{"compound": "Gd3GaO6", "space_group": "Cm, monoclinic", "method": "mBEEF", "total magnetic moment per atom [μ_B/atom]": 2.10}
{"compound": "MnGaGe", "space_group": "P4/nmm, tetragonal", "system": "-2.4% [100] uniaxial strain", "method": "MACE-MPA-0 (machine-learned potential)", "volume [A^3/atom]": 14.8}
{"compound": "Y(OH)Se", "space_group": "P21/m", "method": "r²SCAN", "bulk modulus B [GPa]": 66}
{"compound": "ScTiSbO6", "space_group": "P-31c", "method": "r²SCAN", "B/G": 1.99, "longitudinal acoustic velocity [km/s]": 7.73, "speed of sound (transverse waves) [km/s]": 4.24, "average sound velocity [km/s]": 4.73, "characteristic Debye temperature Θ [K]": 625, "minimum lattice thermal conductivity κ_min [W/m·K]": 1.8}
{"compound": "ordered Mg0.5Zn0.5O", "space_group": "R-3m, rhombohedral", "method": "r²SCAN", "average LO phonon energy [meV]": 74}
{"compound": "KY2Ti2O5S2", "space_group": "P4/mmm, tetragonal", "method": "r²SCAN", "calculated energy gap E_g in the insulating spin channel [eV]": 2.92}
{"compound": "Rb2PbCd2Se4", "space_group": "C2/m, monoclinic", "system": "+1% [010] uniaxial strain", "method": "GGA-PBEsol", "lowest zone-centre optic mode frequency (negative when imaginary) [1/cm]": 35.36, "one-third of the trace of the high-frequency dielectric tensor": 6.513, "long-wavelength index of refraction (isotropic average)": 2.552}
{"compound": "SrCF", "space_group": "C2/m, monoclinic", "system": "CB electrons", "method": "r²SCAN + spin-orbit coupling", "Seebeck coefficient α for a doping density of 1e+18/cm³ at 300 K [μV K⁻¹]": -563, "Seebeck coefficient α for a doping density of 1e+19/cm³ at 300 K [μV K⁻¹]": -366, "Seebeck coefficient α for a doping density of 1e+20/cm³ at 300 K [μV K⁻¹]": -179, "Seebeck coefficient α for a doping density of 1e+21/cm³ at 300 K [μV K⁻¹]": -58}